DFT results

When orthorhombic strontium titanate (121) (Ima2) is calculated with r2SCAN meta-GGA, the surface energy is 1.2 J m-2. We ran r2SCAN meta-GGA on cubic Ni4AuS8 (F-43m) and found that its CIELAB lightness is 74, its CIELAB a* is 5, its CIELAB b* is 6 and its CIE 1976 a,b chroma is 7. Measurements on unstrained TiN (rock-salt (B1), Fm-3m) find a band gap of 0 eV (a metal, no gap). We ran HISS on titanium nitride ((111) in-plane biaxial strain of +2.4%) and found that its theoretical bandgap energy is 0.0 eV. We ran r2SCAN meta-GGA on LaFe2Si (R-3m) and found that its formation energy is -0.2 eV/atom. When InS(101) (Pnnm) grown on Na2PtO2(011) (Immm) is calculated with r²SCAN+rVV10, the work of separation is 0.70 J m-2, the shortest film–substrate distance is 2.18 Å and the interfacial dipole is 2.03 eV. We ran r2SCAN meta-GGA on a random alloy of BaY1.5La0.5PdO5 (P4/mbm) and found that its mean atomic volume is 14 Å³ per atom. When NiAs-type chromium antimonide (P6_3/mmc) is calculated with r2SCAN meta-GGA, the mean Bader charge on chromium atoms is 0.70 e and the mean Bader charge on antimony atoms is -0.70 e. When hexagonal Mg2PtIn (P6_3/mmc) is calculated with r2SCAN meta-GGA, the mean atomic volume is 20 Å³ per atom. When monoclinic Pt3CoGe4 (Pm) is calculated with DFT (PBEsol), the Debye characteristic temperature from elastic data is 313.9 K. When SrLaAg2 (P4/mmm) is calculated with r2SCAN meta-GGA (remark: metallic, and in good metals electrons carry most of the heat), the K/G is 2.33, the longitudinal sound velocity is 3.11 km/s, the transverse sound velocity is 1.62 km/s, the Debye sound velocity vD is 1.82 km/s, the Debye temperature is 176 K and the minimum lattice thermal conductivity is 0.38 W/m·K. When triclinic C8H9N5O2S (P-1) is calculated with r²SCAN+rVV10, the shortest H–N bond length is 1.01 Å, the shortest C–H bond length is 1.08 Å, the closest N–N contact distance is 1.12 Å, the shortest C–N bond length is 1.32 Å, the closest C–C contact distance is 1.38 Å and the shortest O–S bond length is 1.44 Å. When monoclinic Mn2FeO4 (C2/m) is calculated with r²SCAN+U, the shortest Fe–O bond length is 1.91 Å. We ran PET-MAD-S 1.6+D3(BJ) (machine-learned potential) on trigonal ordered Hf0.8Ti0.2SSe (P3m1) ((0001) in-plane biaxial strain of -1%) and found that its energy relative to the unstrained structure is 2.091 meV/atom and its average in-plane normal stress (+ tensile, − compressive) is -1.504 GPa. We ran r2SCAN meta-GGA on tetragonal WMnIr2 (P4/mmm) and found that its shortest Mn–Ir bond length is 2.70 Å and its shortest W–Ir bond length is 2.70 Å. When tetragonal CsTe4 (I4/mmm) is calculated with r2SCAN meta-GGA, the theoretical bandgap energy is 0.0 eV. When the point defect N_Bi in half-Heusler ScNiBi (F-43m) (under the most favorable growth conditions for the defect) is calculated with r²SCAN with HSE06 band edges (remark: further charges may be stable), the defect formation energy at the valence band maximum (q = -3) is 5.28 eV. We ran HSE06 hybrid DFT on triclinic KMgBe2F8 (P-1) and found that its max abs(m) in F atomic spheres is 0.44 Bohr magnetons. We ran DFT (PBEsol) on hexagonal vanadium monoselenide (P6_3/mmc) ((10-10) in-plane biaxial strain of +1.2%) (remark: not the ground state) and found that its electronic DOS in a window of about ±0.2 eV centered on the Fermi energy is 0.986 states/eV per atom, its average Fermi velocity is 2.216 10⁵ m/s, its spin polarization around the Fermi energy is 47.92 %, its maximum local spin moment is 1.857 Bohr magnetons, its energy relative to the unstrained structure is 1.926 meV/atom and its average in-plane normal stress (+ tensile, − compressive) is 1.524 GPa. When cubic Rb6SrCl8 (Fm-3m) is calculated with r²SCAN+rVV10, the formation energy is -2.4 eV/atom. We ran HSE06 hybrid DFT on the (Zn_Ga–v_Ga) defect complex in gallium arsenide (remark: Zn_Ga–v_Ga can rearrange into a lower defect; v_Ga can rearrange into a lower defect) and found that its pair binding energy (Fermi level in the middle of the gap, energy cost of separating the pair) is -0.30 eV and its pair binding energy (Fermi level at the conduction band minimum, energy cost of separating the pair) is -0.84 eV. When tetragonal Cu4Zn5 (I4/mmm) is calculated with r2SCAN meta-GGA, the mean atomic volume is 13 Å³ per atom. When monoclinic NaIn2PaTe4 (P2/m) is calculated with r²SCAN+rVV10, the N(EF) with SOC is 0.51 per eV per atom. We ran r2SCAN meta-GGA on orthorhombic Sc5NbRu6 (Immm) and found that its formation energy is -0.6 eV/atom. We ran HSE06 hybrid DFT on the (H_i–H_i) defect complex in magnesium oxide and found that its net magnetic moment of the defect with charge +2 is 0 Bohr magnetons, its net magnetic moment of the defect with charge 0 is 0 Bohr magnetons and its net magnetic moment of the defect with charge -2 is 0 Bohr magnetons. When trigonal Sr2Pd12P7 (P-3) is calculated with r2SCAN meta-GGA, the electric field gradient (EFG) Vzz at strontium nuclei is -0.48 ×10²¹ V/m², the electric field gradient asymmetry η at the strontium nucleus is 0.00, the absolute value of eQV_zz/h at the strontium nucleus is 3.51 MHz and the position of the highest-frequency peak in the strontium NQR spectrum is 0.585 MHz. We ran r2SCAN meta-GGA on tetragonal Y2Ni3ZnGa4 (P-4m2) and found that its interband imaginary permittivity ε″ at 0.5 eV is 82, its interband imaginary permittivity ε″ at 0.75 eV is 45, its interband imaginary permittivity ε″ at 1 eV is 29, its interband imaginary permittivity ε″ at 1.25 eV is 20, its interband imaginary permittivity ε″ at 1.5 eV is 17 and its interband imaginary permittivity ε″ at 2 eV is 11. We ran r2SCAN meta-GGA on orthorhombic YRh5Si2 (Immm) and found that its mean atomic volume is 16 Å³ per atom. We ran r²SCAN with HSE06's shift on amorphous (HfO2)0.72(MgO)0.21(SiO2)0.07 (remark: a learned potential made the glass) and found that its theoretical Tauc band gap is 5.656 eV and its refractive index at 633 nm is 1.992. We ran the study of doping limits (r²SCAN, against HSE06's band edges) on rhombohedral La6MoO12 (R-3) and found that its n-type doping limit below the conduction band minimum is 0.69 eV and its p-type dopability limit above the valence band edge is 1.35 eV. We ran Stillinger-Weber (force field) on a sheet of WS2 (+1% biaxial strain in its plane) and found that its frequency of the lowest Γ-point optical mode (negative values denote imaginary frequencies) is 276.4 cm⁻¹. When BaYGe4N7 (P63mc) is calculated with r2SCAN meta-GGA, the specific heat at constant volume at 298 K is 0.381 J g⁻¹ K⁻¹. When BaNi(SO4)2 (C2/m) is calculated with r²SCAN+U shifted to the HSE06 gap, the 589 nm refractive index along an indicatrix axis inclined at 9° to a is 1.64, the n (E ∥ b, λ = 589 nm) is 1.66 and the n (λ = 589 nm, E nearly ⊥ ab) is 1.68.